{"formula": "Ca2Zn16Al", "sg": "R3m", "xc": "r2SCAN", "reflectivity at 450 nm [%]": 72, "reflectivity at 550 nm [%]": 70, "reflectivity at 633 nm [%]": 66, "reflectivity at 650 nm [%]": 66}
{"formula": "Sn3ZnPt4Ba2", "sg": "P-4m2", "xc": "r2SCAN", "reflectivity at 450 nm [%]": 43, "reflectivity at 550 nm [%]": 58, "reflectivity at 633 nm [%]": 60, "reflectivity at 650 nm [%]": 61}
{"formula": "AlZnAgLa", "sg": "F-43m", "xc": "r2SCAN", "reflectivity at 450 nm [%]": 51, "reflectivity at 550 nm [%]": 59, "reflectivity at 633 nm [%]": 69, "reflectivity at 650 nm [%]": 69}
{"formula": "ZnRh2Fe", "sg": "P4/mmm", "xc": "r2SCAN", "reflectivity at 450 nm [%]": 62, "reflectivity at 550 nm [%]": 62, "reflectivity at 633 nm [%]": 63, "reflectivity at 650 nm [%]": 63}
{"formula": "FeV3", "sg": "P4/mmm", "xc": "r2SCAN", "reflectivity at 450 nm [%]": 53, "reflectivity at 550 nm [%]": 60, "reflectivity at 633 nm [%]": 63, "reflectivity at 650 nm [%]": 63}
{"formula": "ZnAg5Sr6", "sg": "Cmmm", "xc": "r2SCAN", "reflectivity at 450 nm [%]": 50, "reflectivity at 550 nm [%]": 39, "reflectivity at 633 nm [%]": 40, "reflectivity at 650 nm [%]": 42}
{"formula": "In3AuNi2Y3", "sg": "P-62m", "xc": "r2SCAN", "reflectivity at 450 nm [%]": 54, "reflectivity at 550 nm [%]": 53, "reflectivity at 633 nm [%]": 56, "reflectivity at 650 nm [%]": 54}
{"formula": "LaCoRuGa2", "sg": "I-4m2", "xc": "r2SCAN", "reflectivity at 450 nm [%]": 46, "reflectivity at 550 nm [%]": 49, "reflectivity at 633 nm [%]": 53, "reflectivity at 650 nm [%]": 55}
{"formula": "La4BiAs3", "sg": "Pmmm", "xc": "r²SCAN+rVV10", "reflectivity at 450 nm [%]": 36, "reflectivity at 550 nm [%]": 32, "reflectivity at 633 nm [%]": 34, "reflectivity at 650 nm [%]": 34}
{"formula": "Zn3Hf3N", "sg": "Fd-3m", "xc": "r2SCAN", "reflectivity at 450 nm [%]": 44, "reflectivity at 550 nm [%]": 49, "reflectivity at 633 nm [%]": 53, "reflectivity at 650 nm [%]": 53}
{"formula": "Ga3PdSc4", "sg": "Pmm2", "xc": "r2SCAN", "reflectivity at 450 nm [%]": 42, "reflectivity at 550 nm [%]": 47, "reflectivity at 633 nm [%]": 56, "reflectivity at 650 nm [%]": 57}
{"formula": "Zn6Au2Sr", "sg": "P4/mmm", "xc": "r2SCAN", "reflectivity at 450 nm [%]": 79, "reflectivity at 550 nm [%]": 78, "reflectivity at 633 nm [%]": 70, "reflectivity at 650 nm [%]": 68}
{"formula": "Pt2ZrSc", "sg": "Amm2", "xc": "r2SCAN", "reflectivity at 450 nm [%]": 52, "reflectivity at 550 nm [%]": 48, "reflectivity at 633 nm [%]": 48, "reflectivity at 650 nm [%]": 48}
{"formula": "PdCuS2", "sg": "Pmna", "xc": "r2SCAN", "reflectivity at 450 nm [%]": 36, "reflectivity at 550 nm [%]": 38, "reflectivity at 633 nm [%]": 37, "reflectivity at 650 nm [%]": 37}
{"formula": "Al2Zn4Mg3", "sg": "C2/m", "xc": "r2SCAN", "reflectivity at 450 nm [%]": 78, "reflectivity at 550 nm [%]": 80, "reflectivity at 633 nm [%]": 79, "reflectivity at 650 nm [%]": 79}
{"formula": "AlNi6Si", "sg": "P4/mmm", "xc": "r2SCAN", "reflectivity at 450 nm [%]": 64, "reflectivity at 550 nm [%]": 67, "reflectivity at 633 nm [%]": 68, "reflectivity at 650 nm [%]": 69}
{"formula": "La4B4Br5", "sg": "C2/m", "xc": "r²SCAN+rVV10", "reflectivity at 450 nm [%]": 18, "reflectivity at 550 nm [%]": 30, "reflectivity at 633 nm [%]": 23, "reflectivity at 650 nm [%]": 22}
{"formula": "Rh2CoZr6", "sg": "Amm2", "xc": "r2SCAN", "reflectivity at 450 nm [%]": 54, "reflectivity at 550 nm [%]": 55, "reflectivity at 633 nm [%]": 58, "reflectivity at 650 nm [%]": 59}
{"formula": "GaPt2Ca8", "sg": "C2/m", "xc": "r2SCAN", "reflectivity at 450 nm [%]": 52, "reflectivity at 550 nm [%]": 56, "reflectivity at 633 nm [%]": 62, "reflectivity at 650 nm [%]": 63}
{"formula": "Y3Mn2N6", "sg": "I4/mmm", "xc": "r2SCAN", "reflectivity at 450 nm [%]": 39, "reflectivity at 550 nm [%]": 36, "reflectivity at 633 nm [%]": 29, "reflectivity at 650 nm [%]": 29}
{"formula": "Ga2ZnCa3", "sg": "Cmmm", "xc": "r2SCAN", "reflectivity at 450 nm [%]": 56, "reflectivity at 550 nm [%]": 60, "reflectivity at 633 nm [%]": 64, "reflectivity at 650 nm [%]": 65}
{"formula": "GaHf4C2", "sg": "Cmcm", "xc": "r2SCAN", "reflectivity at 450 nm [%]": 42, "reflectivity at 550 nm [%]": 42, "reflectivity at 633 nm [%]": 43, "reflectivity at 650 nm [%]": 43}
{"formula": "Cu2Co3Ho", "sg": "P6/mmm", "xc": "r2SCAN", "reflectivity at 450 nm [%]": 55, "reflectivity at 550 nm [%]": 57, "reflectivity at 633 nm [%]": 58, "reflectivity at 650 nm [%]": 57}
{"formula": "ZrIrPdIn", "sg": "F-43m", "xc": "r2SCAN", "reflectivity at 450 nm [%]": 43, "reflectivity at 550 nm [%]": 40, "reflectivity at 633 nm [%]": 47, "reflectivity at 650 nm [%]": 48}